Within r2SCAN meta-GGA, Sc4Rh2PdZn (R-3m) is found to have a ΔE_hull of 29 meV/atom, a cohesive energy (E_coh) of 4.91 eV per atom, a total density of states (TDOS) at EF of 0.55 per eV per atom, an unenhanced Sommerfeld coefficient γ of 10.32 mJ/(mol K²) and a density of 6.68 g/cc.

Within r2SCAN meta-GGA, the La-Ag-Zn compound LaAg₈Zn₄ (I4/mmm) is found to have a ΔE_hull of 0.0 meV/atom, a cohesive energy (E_coh) of 2.68 eV per atom, a total density of states (TDOS) at EF of 0.36 per eV per atom, an unenhanced Sommerfeld coefficient γ of 11.0 mJ/(mol K²) and a density of 9.10 g/cc.

Within r2SCAN meta-GGA, Na₃AgU₂S₆ (sodium silver uranium sulfide) (C2/m) is found to have a ΔE_hull of 7 meV/atom, a cohesive energy (E_coh) of 4.42 eV per atom, a total density of states (TDOS) at EF of 0.15 per eV per atom, an unenhanced Sommerfeld coefficient γ of 4.2 mJ/(mol K²), a density of 5.16 g/cc and a formation enthalpy with spin-orbit coupling of -1.536 eV per atom.

Within r2SCAN meta-GGA, Ca2Bi2O2S3 (C2/m) is found to have an isochoric molar heat capacity at 50 K of 60.3 J/(mol K), an isochoric molar heat capacity at 100 K of 124.2 J/(mol K), an isochoric molar heat capacity at 200 K of 182.7 J/(mol K), an isochoric molar heat capacity at 298 K of 202.5 J/(mol K), an isochoric molar heat capacity at 600 K of 218.7 J/(mol K) and an isochoric molar heat capacity at 1000 K of 222.3 J/(mol K).